{"compound": "KCuC₂", "space_group": "P4/mmm, No. 123", "method": "DFT-PBEsol", "conventional cell volume (4 atoms) [Å³]": 87.65}
{"compound": "Pd₄Al₃Ga", "space_group": "R3, No. 146", "method": "PET-MAD-S 1.6 (machine-learned potential)", "volume of the unit cell (hexagonal axes) [Å³]": 347.7, "number of formula units Z": 3}
{"compound": "Ta₂CAl", "space_group": "R3̄m, No. 166", "method": "PET-OMat-S (machine-learned potential)", "cell volume V (hexagonal axes) [Å³]": 177.1, "number of atoms in the cell": 12}
{"compound": "TaNiSi", "space_group": "R3̄m, No. 166", "method": "DFT-PBEsol", "unit cell volume (hexagonal axes, 18 atoms) [Å³]": 267.5, "volume per atom [Å³]": 14.86}
{"compound": "CsTlClI", "space_group": "P4mm", "method": "DFT-PBEsol", "cell volume [Å³]": 177.1, "number of formula units Z": 1}
{"compound": "YInGa₂O₆", "space_group": "P3̄m1, No. 164", "method": "DFT-PBEsol", "cell volume V (10 atoms) [Å³]": 119.0, "volume per atom [Å³]": 11.90}
{"compound": "FrYSe₂", "space_group": "R3̄m, No. 166", "method": "HISS", "unit cell volume (hexagonal axes) [Å³]": 397.2, "number of formula units Z": 3, "volume per atom [Å³]": 33.10}
{"compound": "Hf₂CB", "space_group": "R3̄m, No. 166", "method": "DFT-PBEsol", "unit cell volume (hexagonal axes) [Å³]": 155.8, "number of atoms in the cell": 12}
{"compound": "CdHg₃Zn₄Se₈", "space_group": "P3m1, No. 156", "method": "r²SCAN+rVV10", "conventional cell volume (16 atoms) [Å³]": 408.0}
{"compound": "TiIrCu₂", "space_group": "Pnma, No. 62", "method": "DFT-r2SCAN", "cell volume V (16 atoms) [Å³]": 211.7}
{"compound": "Sc₂STe₂", "space_group": "R3̄m, No. 166", "method": "r²SCAN+rVV10", "cell volume (hexagonal axes, Z = 3) [Å³]": 392.5}
{"compound": "Ba4TeSe3", "space_group": "R-3m", "method": "PET-MAD-S 1.6+D3(BJ) (machine-learned potential)", "cell volume V (hexagonal axes) [Å³]": 901.1, "number of atoms in the cell": 24}
{"compound": "InGaO2", "space_group": "R-3m", "method": "DFT-r2SCAN", "unit cell volume (hexagonal axes) [Å³]": 151.6, "number of formula units Z": 3}
{"compound": "Hf₃Zr₂TiGe₃", "space_group": "Amm2, No. 38", "method": "DFT-PBEsol", "volume of the conventional unit cell (18 atoms) [Å³]": 337.2, "volume per atom [Å³]": 18.74}
{"compound": "Mg₂PdO₄", "space_group": "Cmmm, No. 65", "method": "DFT-HSE06", "unit cell volume (Z = 2) [Å³]": 150.9}
{"compound": "SbB₃As₄", "space_group": "P4̄m2, No. 115", "method": "PET-MAD-S 1.6 (machine-learned potential)", "cell volume [Å³]": 137.7, "number of formula units Z": 1}
{"compound": "CdHf₆N₄", "space_group": "Cmcm, No. 63", "method": "DFT-r2SCAN", "unit-cell volume (Z = 4) [Å³]": 623.5, "volume per atom [Å³]": 14.17}
{"compound": "Cu₃Al", "space_group": "Pmmn, No. 59", "method": "PET-OMat-S (machine-learned potential)", "unit cell volume [Å³]": 98.84, "number of formula units Z": 2}
{"compound": "Li2TlF5", "space_group": "Cmcm", "method": "DFT-r2SCAN", "conventional cell volume (Z = 4) [Å³]": 427.8}
{"compound": "HfZr₃Se₈", "space_group": "C222, No. 21", "method": "DFT-r2SCAN", "volume of the unit cell [Å³]": 644.6, "number of formula units Z": 2}
{"compound": "VCr₂B₄", "space_group": "Immm, No. 71", "method": "DFT-r2SCAN", "unit cell volume [Å³]": 114.4, "number of formula units Z": 2}
{"compound": "wurtz-stannite Ag₂CdSnS₄", "method": "DFT-r2SCAN", "unit cell volume (Z = 2) [Å³]": 393.4}
{"compound": "Sc₂PtAg", "space_group": "P4/mmm, No. 123", "method": "PET-OMat-S (machine-learned potential)", "unit cell volume [Å³]": 77.10, "number of atoms in the cell": 4, "volume per atom [Å³]": 19.28}
{"compound": "MgCN₂", "space_group": "R3̄m, No. 166", "method": "r²SCAN+rVV10", "unit cell volume (hexagonal axes, 12 atoms) [Å³]": 129.1}
{"compound": "SnS", "space_group": "P2₁2₁2₁, No. 19", "method": "DFT-PBEsol", "unit cell volume [Å³]": 384.8, "number of formula units Z": 8}
{"compound": "GdAlSi", "space_group": "I4₁md, No. 109", "method": "DFT-r2SCAN", "unit cell volume (12 atoms) [Å³]": 247.3}
{"compound": "Cs₃NbO₈", "space_group": "I4̄2m, No. 121", "method": "vdW-DF-cx", "volume of the conventional unit cell (Z = 2) [Å³]": 443.8, "volume per atom [Å³]": 18.49}
{"compound": "CsSmCdSe3", "space_group": "Cmcm", "method": "r²SCAN+rVV10", "cell volume (24 atoms) [Å³]": 763.4, "volume per atom [Å³]": 31.81}
{"compound": "rutile ReO₂", "method": "DFT-PBEsol", "unit cell volume [Å³]": 64.51, "number of atoms in the cell": 6}
{"compound": "CaPdGa", "space_group": "P2₁/c, No. 14", "method": "DFT-PBEsol", "unit cell volume [Å³]": 241.5, "number of formula units Z": 4}
{"compound": "MnCoF₄", "space_group": "Cmmm, No. 65", "method": "MACE-MPA-0 (machine-learned potential)", "unit-cell volume [Å³]": 159.8, "number of atoms in the cell": 12}
{"compound": "Pt3Au2", "space_group": "P-3m1", "method": "SevenNet-l3i5 (machine-learned potential)", "unit-cell volume (5 atoms) [Å³]": 83.56}